## BaP8 [P-1]
r2SCAN + spin-orbit coupling results
r2SCAN band gap with spin-orbit coupling: 1.02 eV

## C8H16 [P21/c]
r2SCAN + spin-orbit coupling results
r2SCAN band gap with spin-orbit coupling: 6.89 eV

## Rb2AsI5 [I4mm]
r2SCAN + spin-orbit coupling results
r2SCAN band gap with spin-orbit coupling: 1.96 eV

## Tc2SrO8 [R-3]
r2SCAN + spin-orbit coupling results
r2SCAN band gap with spin-orbit coupling: 3.62 eV

## CeSr3S7 [Imm2]
r2SCAN + spin-orbit coupling results
r2SCAN band gap with spin-orbit coupling: 0.97 eV

## AgP10 [P-1]
r2SCAN + spin-orbit coupling results
r2SCAN band gap with spin-orbit coupling: 1.18 eV

## AuLaSrTe2Se [Cmcm]
r2SCAN + spin-orbit coupling results
r2SCAN band gap with spin-orbit coupling: 1.07 eV

## ZnRb2Cl2F2 [I4/mmm]
r2SCAN + spin-orbit coupling results
r2SCAN band gap with spin-orbit coupling: 4.82 eV

## ZrInKF6 [P-31c]
r2SCAN + spin-orbit coupling results
r2SCAN band gap with spin-orbit coupling: 3.57 eV

## TlI-type AgCl [Cmcm]
r2SCAN + spin-orbit coupling results
r2SCAN band gap with spin-orbit coupling: 0.99 eV
expt.: AgCl (rock-salt, Fm-3m): band gap = 3.2 eV (300 K, indirect)

## AlSbO4 [Cmmm]
r2SCAN + spin-orbit coupling results
r2SCAN band gap with spin-orbit coupling: 2.71 eV

## Cs2Pd3P4O14 [Cmc21]
r2SCAN + spin-orbit coupling results
r2SCAN band gap with spin-orbit coupling: 1.89 eV

## rhombohedral Sb2Te3 [R-3m]
r2SCAN + spin-orbit coupling results
r2SCAN band gap with spin-orbit coupling: 0.09 eV
expt.: band gap = 0.3 eV (tetradymite, 298 K)

## TiAl2Sr3O8 [P-3m1]
r2SCAN + spin-orbit coupling results
r2SCAN band gap with spin-orbit coupling: 2.87 eV

## HfK2Br2Cl4 [C2/m]
r2SCAN + spin-orbit coupling results
r2SCAN band gap with spin-orbit coupling: 4.04 eV

## Cs2CaCe2Se6 [C2/m]
r2SCAN + spin-orbit coupling results
r2SCAN band gap with spin-orbit coupling: 1.16 eV

## Zn3Ga2Se6O18 [P21/c]
r2SCAN + spin-orbit coupling results
r2SCAN band gap with spin-orbit coupling: 4.54 eV

## SrCaSn [P21/m]
r2SCAN + spin-orbit coupling results
r2SCAN band gap with spin-orbit coupling: 0.50 eV